Simulation summary

PET-OMat-S (machine-learned potential) run on HfPdP in P-62m (remark: without LO-TO splitting) finished: top optical phonon = 324 cm-1